Computed values

formula; symmetry; functional; remark; hole effective mass (harmonic mean over directions) [m_e]
Lu4Si3GeO14; R-3m; r²SCAN; -; 1.440
Sr₄O₂IBr₃; #8; WC; doubtful; 1.742
C₂₆H₁₆Te₂; #14; MS0; -; 2.287
lutetium orthoniobate; #216; BEEF-vdW; doubtful; 2.080